| compound | symmetry | theory | result |
|---|---|---|---|
| Au2AgSn | No. 59 | r2SCAN | interband ε_2 at 0.5 eV 54; interband ε_2 at 0.75 eV 40; interband ε_2 at 1 eV 43; interband ε_2 at 1.25 eV 44; interband ε_2 at 1.5 eV 39; interband ε_2 at 2 eV 26 |
| BaAg2GeSe2S2 | No. 5 | r²SCAN+rVV10 shifted to the HSE06 gap | calculated blueshift of the absorption onset from the bandgap 1.31 eV; direct absorption onset at α = 10 μm⁻¹ 3.18 eV; α_dir(589 nm) 0.32 per μm; limiting efficiency of a 0.5-micrometre-thick solar cell based on the direct absorption spectrum 9.4 % |
| C22H16O2 | No. 7 | r²SCAN+rVV10 | 2p-projected electron count per C site in the occupied bands 2.8; band center ε_2p − E_VBM of occupied C states -4.93 eV; 1s-projected electron count per H site in the occupied bands 0.7; band center ε_1s − E_VBM of occupied H states -5.83 eV; 2p-projected electron count per O site in the occupied bands 4.5; band center ε_2p − E_VBM of occupied O states -4.44 eV |
| Cu3Si | P63/mmc | r2SCAN | 3d-projected electron count per Cu site in the occupied bands 9.7; copper 3d band centre (filled states only, Fermi level at zero) -3.43 eV; 3p-projected electron count per Si site in the occupied bands 3.7; silicon 3p band centre (filled states only, Fermi level at zero) -4.16 eV |